Simulation summary

When orthorhombic SrCuO₂ (+1% [010] uniaxial strain) is calculated with PBEsol+DMFT, the largest persistent d-electron local moment in the paramagnet is 0.930 μ_B and the largest unscreened (instantaneous) d-shell local moment is 0.974 μ_B. We ran r2SCAN on FePd₉Sb₂ (P4/mmm) and found that its atomic volume is 16 Å3/atom. We ran r2SCAN on Pd3Pt4Ag2 (P3m1) and found that its magnetisation μ_0M is 0.001 T and its spin polarization at E_F is -1 %. We ran HSE06+BSE on SrPtSeO₆ (P312) and found that its lowest bright exciton energy is 3.627 eV.